formula	symmetry	functional	remark	result
Ti$_2$Ga	P6$_3$/mmc	revPBE+D3	-	M$_{tot}$ 0.00 μB per formula unit
LiAlAs$_2$	P$\bar{4}$2$_1$m	r²SCANh	-	magnetic moment per formula unit 0.00 μB
BaSi$_3$O$_7$	P2$_1$/c	HSE06 hybrid DFT	-	total magnetic moment 0.00 μB per formula unit
CoBa$_2$I$_6$	C2/m	rVV10	another spin order may be lower	magnetic moment 3.00 μB/formula unit
Y$_3$Nb$_2$Si$_3$	P6$_3$/mcm	r2SCAN meta-GGA	the magnetic order is undecided	magnetic moment 0.29 μB/formula unit
CdZnO(OH)F	R$\bar{3}$m	HSE06+D3	-	magnetic moment 0.00 μB per formula unit
MgBe$_3$SiC$_3$	R3m	r2SCAN meta-GGA	-	total spin moment 0.00 μB per formula unit
NbCo$_3$Ni$_2$	P4/mmm	DFT (PBEsol)	another spin order may be lower	net moment per formula unit 5.34 μB
V$_4$Se$_5$S$_3$	Cm	vdW-DF2	another spin order may be lower	total spin moment 4.12 μB per formula unit
WO$_2$	P2$_1$/c	r²SCAN+U	-	net moment per formula unit 0.00 μB
CaZn$_2$As$_2$	P$\bar{3}$m1	r2SCAN meta-GGA	-	magnetic moment 0.00 μB per formula unit
La$_3$GaP$_4$	Pnma	r²SCAN+rVV10	-	total spin moment 0.00 μB per formula unit
Gd2BiO2	I4/mmm	r2SCAN meta-GGA	other calculations of this phase find no net moment	magnetic moment per formula unit 13.99 μB
Nb2O3I4	P21/m	r²SCAN+rVV10	-	total spin moment 0.00 μB per formula unit
Y$_3$MnO$_7$	Amm2	r2SCAN meta-GGA	-	net moment 2.00 μB/formula unit
RbPrSe$_2$	R$\bar{3}$m	MS1	other calculations of this phase find no net moment	magnetic moment per formula unit 2.0 μB
FeNiB$_2$	Amm2	DFT (PBE)	other calculations of this phase find no net moment	net moment per formula unit 1.05 μB
LuIn7P8S32	I-4	r²SCAN+rVV10	-	magnetic moment 0.00 μB/formula unit
UPdSb2	P4/nmm	DFT-LDA	not the ground state	net magnetic moment 1.6 μB/formula unit
NaLiTe	Pnma	r²SCAN+rVV10	-	magnetic moment 0.00 μB/formula unit
TaMnPt$_6$	P4/mmm	r2SCAN meta-GGA	-	total magnetization per formula unit 0.00 Bohr magnetons
Ni$_8$CrNb$_{15}$O$_{48}$	P1	r²SCAN+U	the magnetic order is undecided	total spin moment per formula unit 3.00 μB
Ta$_5$ZnGe$_2$	I4/mcm	r2SCAN meta-GGA	-	net moment 0.00 μB/formula unit
Eu$_3$Pd$_3$Bi$_4$	I$\bar{4}$3d	PBE+U	-	magnetic moment 0.00 μB/formula unit
ZnBe$_2$Te$_3$	Cmc2$_1$	r²SCAN+rVV10	-	net moment 0.00 μB/formula unit
Eu10Ru6Zn3Al	R3	PBE+U	another spin order may be lower	magnetic moment 69.84 μB/formula unit
NiAg$_3$Cu$_4$	Cm	DFT (PBEsol)	-	total magnetic moment per formula unit 0.07 μB
CoSi	Pmmn	RPBE	-	magnetic moment per formula unit 0.36 μB
FeCo$_2$	P$\bar{3}$m1	PW91	-	total magnetic moment per formula unit 5.82 μB
Sr$_3$Ga$_2$N$_4$	Pnna	HSE06 hybrid DFT	-	net magnetic moment 0.00 μB per formula unit
Mg$_3$TeO$_6$	R$\bar{3}$	r2SCAN meta-GGA	-	net moment 0.00 μB/formula unit
K$_2$Ba$_2$GaGe$_2$	Cmcm	r2SCAN meta-GGA	-	magnetic moment per formula unit 0.00 μB